r2SCAN+rVV10 predicts that Ba₂In₂Sb₂P [P1̄] has an electric field gradient V_zz at Ba of -3.66 ×10²¹ V/m², an electric field gradient asymmetry η at the barium nucleus of 0.96, a magnitude of C_Q(Ba) of 20.9 MHz, a highest-frequency Ba NQR line of 11.9 MHz, an electric field gradient V_zz at In of 5.81 ×10²¹ V/m² and an electric field gradient asymmetry η at the indium nucleus of 0.18.

r2SCAN+U+rVV10 predicts that Fe2SbBr8 [C2/m] has an electric field gradient V_zz at Fe of 12.2 ×10²¹ V/m², an electric field gradient asymmetry η at the iron nucleus of 0.57, an electric field gradient V_zz at Sb of -3.94 ×10²¹ V/m², an electric field gradient asymmetry η at the antimony nucleus of 0.78, a magnitude of C_Q(Sb) of 51.8 MHz and a highest-frequency Sb NQR line of 14.2 MHz.

r2SCAN+rVV10 gives Y8Si3Te4Se [R-3m] an electric field gradient V_zz at Si of 0.26 ×10²¹ V/m², an electric field gradient asymmetry η at the silicon nucleus of 0.91, an electric field gradient V_zz at Se of 0.64 ×10²¹ V/m² and an electric field gradient asymmetry η at the selenium nucleus of 0.00.

DFT (r2SCAN) gives Mg₆In₂Al [P6̄2m] an electric field gradient V_zz at In of 12.3 ×10²¹ V/m², an electric field gradient asymmetry η at the indium nucleus of 0.00, a magnitude of C_Q(In) of 229 MHz, a highest-frequency In NQR line of 38.2 MHz, an electric field gradient V_zz at Al of 1.95 ×10²¹ V/m² and an electric field gradient asymmetry η at the aluminum nucleus of 0.00.

DFT (r2SCAN) predicts that Zr3Zn4In2 [C2/m] has an electric field gradient V_zz at In of 8.40 ×10²¹ V/m², an electric field gradient asymmetry η at the indium nucleus of 0.07, a magnitude of C_Q(In) of 157 MHz and a highest-frequency In NQR line of 26.1 MHz.

DFT (r2SCAN) gives YMgGa4 [Immm] an electric field gradient V_zz at Ga of 3.74 ×10²¹ V/m², an electric field gradient asymmetry η at the gallium nucleus of 0.27, a magnitude of C_Q(Ga) of 15.5 MHz and a highest-frequency Ga NQR line of 7.83 MHz.

DFT (r2SCAN) predicts that MgInSn₆ [P4/mmm] has an electric field gradient V_zz at Mg of 0.06 ×10²¹ V/m², an electric field gradient asymmetry η at the magnesium nucleus of 0.00, a magnitude of C_Q(Mg) of 0.305 MHz, a highest-frequency Mg NQR line of 0.092 MHz, an electric field gradient V_zz at In of 6.48 ×10²¹ V/m² and an electric field gradient asymmetry η at the indium nucleus of 0.00.

r2SCAN+rVV10 gives C₇H₈N₂O [C2/c] an electric field gradient V_zz at O of -15.5 ×10²¹ V/m², an electric field gradient asymmetry η at the oxygen nucleus of 0.17, a magnitude of C_Q(O) of 9.57 MHz and a highest-frequency O NQR line of 2.85 MHz.

DFT (r2SCAN) predicts that Mn₂Zn₅ [C2/c] has an electric field gradient V_zz at Mn of 1.42 ×10²¹ V/m², an electric field gradient asymmetry η at the manganese nucleus of 0.36, a magnitude of C_Q(Mn) of 11.3 MHz and a highest-frequency Mn NQR line of 3.31 MHz.

DFT (r2SCAN) predicts that LaYTeO₆ [P3̄1c] has an electric field gradient V_zz at Te of 1.58 ×10²¹ V/m², an electric field gradient asymmetry η at the tellurium nucleus of 0.00, an electric field gradient V_zz at O of 10.7 ×10²¹ V/m², an electric field gradient asymmetry η at the oxygen nucleus of 0.13, a magnitude of C_Q(O) of 6.60 MHz and a highest-frequency O NQR line of 1.97 MHz.

DFT (r2SCAN) gives CaPt2Si [Pnma] an electric field gradient V_zz at Ca of -1.41 ×10²¹ V/m², an electric field gradient asymmetry η at the calcium nucleus of 0.85, a magnitude of C_Q(Ca) of 1.39 MHz, a highest-frequency Ca NQR line of 0.276 MHz and an electric field gradient V_zz at Si of 1.96 ×10²¹ V/m².

DFT (r2SCAN) gives Ra₆Ru₃O₁₂Cl₂ [P3̄m1] an electric field gradient V_zz at Cl of -0.59 ×10²¹ V/m², an electric field gradient asymmetry η at the chlorine nucleus of 0.00, a magnitude of C_Q(Cl) of 1.17 MHz and a highest-frequency Cl NQR line of 0.583 MHz.

DFT (r2SCAN) predicts that TaNi15Zn4 [P4/mmm] has an electric field gradient V_zz at Ta of 0.65 ×10²¹ V/m², an electric field gradient asymmetry η at the tantalum nucleus of 0.00, a magnitude of C_Q(Ta) of 49.8 MHz and a highest-frequency Ta NQR line of 10.7 MHz.

DFT (r2SCAN) gives LaAl₂ [P6/mmm] an electric field gradient V_zz at La of 2.35 ×10²¹ V/m², an electric field gradient asymmetry η at the lanthanum nucleus of 0.00, a magnitude of C_Q(La) of 11.7 MHz, a highest-frequency La NQR line of 2.51 MHz, an electric field gradient V_zz at Al of 0.75 ×10²¹ V/m² and an electric field gradient asymmetry η at the aluminum nucleus of 0.00.

DFT (r2SCAN) gives Ba2LaF7 [P21/c] an electric field gradient V_zz at La of 20.0 ×10²¹ V/m², an electric field gradient asymmetry η at the lanthanum nucleus of 0.88, a magnitude of C_Q(La) of 99.8 MHz and a highest-frequency La NQR line of 19.6 MHz.

DFT (r2SCAN) gives Ti6CO2N3 [C2/m] an electric field gradient V_zz at C of -0.22 ×10²¹ V/m², an electric field gradient asymmetry η at the carbon nucleus of 0.09, an electric field gradient V_zz at O of 0.16 ×10²¹ V/m², an electric field gradient asymmetry η at the oxygen nucleus of 0.89, a magnitude of C_Q(O) of 0.097 MHz and a highest-frequency O NQR line of 0.026 MHz.

DFT (r2SCAN) gives Sc₁₄ZrTi [Amm2] an electric field gradient V_zz at Zr of 4.93 ×10²¹ V/m², an electric field gradient asymmetry η at the zirconium nucleus of 0.59, a magnitude of C_Q(Zr) of 21.0 MHz, a highest-frequency Zr NQR line of 5.94 MHz, an electric field gradient V_zz at Ti of 1.69 ×10²¹ V/m² and an electric field gradient asymmetry η at the titanium nucleus of 0.88.

r2SCAN+rVV10 gives CsYGeCl₆ [P312] an electric field gradient V_zz at Cs of -3.93 ×10²¹ V/m², an electric field gradient asymmetry η at the cesium nucleus of 0.00, a magnitude of C_Q(Cs) of 0.326 MHz, a highest-frequency Cs NQR line of 0.070 MHz, an electric field gradient V_zz at Y of 0.083 ×10²¹ V/m² and an electric field gradient asymmetry η at the yttrium nucleus of 0.00.

r2SCAN+rVV10 predicts that Rb2TlAlAs2 [Ibam] has an electric field gradient V_zz at Rb of -3.24 ×10²¹ V/m², an electric field gradient asymmetry η at the rubidium nucleus of 0.69, a magnitude of C_Q(Rb) of 10.5 MHz, a highest-frequency Rb NQR line of 5.63 MHz, an electric field gradient V_zz at Tl of 11.6 ×10²¹ V/m² and an electric field gradient asymmetry η at the thallium nucleus of 0.03.

DFT (r2SCAN) predicts that La₃RuPd₂ [P4/mmm] has an electric field gradient V_zz at Ru of 2.14 ×10²¹ V/m², an electric field gradient asymmetry η at the ruthenium nucleus of 0.00, a magnitude of C_Q(Ru) of 23.8 MHz and a highest-frequency Ru NQR line of 7.15 MHz.

r2SCAN+rVV10 gives Sr₃CeS₇ [Imm2] an electric field gradient V_zz at Ce of -5.97 ×10²¹ V/m² and an electric field gradient asymmetry η at the cerium nucleus of 0.75.

r2SCAN+rVV10 predicts that C2H14N6O6P2Zn [Fdd2] has an electric field gradient V_zz at P of -2.02 ×10²¹ V/m² and an electric field gradient asymmetry η at the phosphorus nucleus of 0.77.

r2SCAN+U gives SrFeF₅ [Immm] an electric field gradient V_zz at Sr of 7.90 ×10²¹ V/m², an electric field gradient asymmetry η at the strontium nucleus of 0.11, a magnitude of C_Q(Sr) of 58.3 MHz, a highest-frequency Sr NQR line of 9.70 MHz, an electric field gradient V_zz at Fe of -6.08 ×10²¹ V/m² and an electric field gradient asymmetry η at the iron nucleus of 0.69.

r2SCAN+rVV10 predicts that V2CSe2 [P-3m1] has an electric field gradient V_zz at V of -0.86 ×10²¹ V/m², an electric field gradient asymmetry η at the vanadium nucleus of 0.23, a magnitude of C_Q(V) of 1.08 MHz, a highest-frequency V NQR line of 0.230 MHz, an electric field gradient V_zz at C of 0.33 ×10²¹ V/m² and an electric field gradient asymmetry η at the carbon nucleus of 0.10.

DFT (r2SCAN) predicts that K2ZrWN4 [I-4] has an electric field gradient V_zz at Zr of 4.22 ×10²¹ V/m², an electric field gradient asymmetry η at the zirconium nucleus of 0.00, a magnitude of C_Q(Zr) of 18.0 MHz, a highest-frequency Zr NQR line of 5.39 MHz, an electric field gradient V_zz at W of 6.35 ×10²¹ V/m² and an electric field gradient asymmetry η at the tungsten nucleus of 0.00.

r2SCAN+rVV10 predicts that La4SnAsSe2 [P2/m] has an electric field gradient V_zz at Sn of -0.91 ×10²¹ V/m², an electric field gradient asymmetry η at the tin nucleus of 0.76, an electric field gradient V_zz at As of 1.76 ×10²¹ V/m², an electric field gradient asymmetry η at the arsenic nucleus of 0.47, a magnitude of C_Q(As) of 13.2 MHz and a highest-frequency As NQR line of 6.85 MHz.

DFT (r2SCAN) gives Bi₂ScO₄Cl [P4/mmm] an electric field gradient V_zz at Cl of 2.01 ×10²¹ V/m², an electric field gradient asymmetry η at the chlorine nucleus of 0.00, a magnitude of C_Q(Cl) of 3.97 MHz and a highest-frequency Cl NQR line of 1.98 MHz.

r2SCAN+U predicts that Sr₂CuO₂Cl₂ [I4/mmm] has an electric field gradient V_zz at Cl of 0.25 ×10²¹ V/m², an electric field gradient asymmetry η at the chlorine nucleus of 0.00, a magnitude of C_Q(Cl) of 0.484 MHz and a highest-frequency Cl NQR line of 0.242 MHz.

DFT (r2SCAN) gives BaSi2B2O8 [Pnma] an electric field gradient V_zz at Ba of 10.4 ×10²¹ V/m², an electric field gradient asymmetry η at the barium nucleus of 0.05, a magnitude of C_Q(Ba) of 59.6 MHz, a highest-frequency Ba NQR line of 29.8 MHz, an electric field gradient V_zz at Si of 0.83 ×10²¹ V/m² and an electric field gradient asymmetry η at the silicon nucleus of 0.74.

r2SCAN+rVV10 gives LaRhSb₂ [P4/nmm] an electric field gradient V_zz at La of -4.23 ×10²¹ V/m², an electric field gradient asymmetry η at the lanthanum nucleus of 0.00, a magnitude of C_Q(La) of 21.1 MHz, a highest-frequency La NQR line of 4.52 MHz, an electric field gradient V_zz at Rh of -1.09 ×10²¹ V/m² and an electric field gradient asymmetry η at the rhodium nucleus of 0.00.

DFT (r2SCAN) gives Ca₅PtGe₂ [I4/mcm] an electric field gradient V_zz at Ge of -8.79 ×10²¹ V/m², an electric field gradient asymmetry η at the germanium nucleus of 0.99, a magnitude of C_Q(Ge) of 41.6 MHz and a highest-frequency Ge NQR line of 6.35 MHz.

r2SCAN+rVV10 gives AgSeBr4 [C2/c] an electric field gradient V_zz at Ag of 3.51 ×10²¹ V/m², an electric field gradient asymmetry η at the silver nucleus of 0.40, an electric field gradient V_zz at Se of -57.5 ×10²¹ V/m² and an electric field gradient asymmetry η at the selenium nucleus of 0.01.